Computed values

BiSn₂Te₃ (space group #71) was studied in r2SCAN+rVV10, where its colour CIELAB (L*) equals 89, its colour CIELAB (a*) equals 1, its colour CIELAB (b*) equals -2 and its colour CIELAB (C*) equals 2. Within r2SCAN meta-GGA, SbO(PO₄) (space group #15) (300 K) is found to have a cubic forces at classical thermal displacements percent of harmonic of 13, a four phonon percent of heat carrying phonons scattering of 25 and a tunnelling percent of conductivity of 4.